Task: estimate the rMS-RPBEl result for Zr4TiN5 (R-3m).
Answer: near-Fermi-level density of states (DOS, window half-width ≈ 0.2 eV) 0.359 states/eV per atom

Task: estimate the r²SCAN result for IrSb (P6₃/mmc, #194) (+2.4% axial strain in the [11̄00] direction).
Answer: near-Fermi-level density of states (DOS, window half-width ≈ 0.2 eV) 0.456 states/eV per atom, average electron speed at the Fermi level 7.778 10⁵ m/s, strain-induced change in total energy 4.681 meV per atom and applied uniaxial stress (σ > 0 for tension) 3.282 GPa

Task: estimate the PBEsol result for SeTi (Pnma, #62) (-3.6% equibiaxial strain in (001), other strain components zero).
Answer: near-Fermi-level density of states (DOS, window half-width ≈ 0.2 eV) 0.494 states/eV per atom, strain-induced change in total energy 40.75 meV per atom and mean in-plane stress σ_∥ (positive = tensile) -11.33 GPa

Task: estimate the revTPSS result for Hf₃Si₂ (P4/mbm, #127) (biaxially strained by -0.5% in the (001) plane).
Answer: near-Fermi-level density of states (DOS, window half-width ≈ 0.2 eV) 0.699 states/eV per atom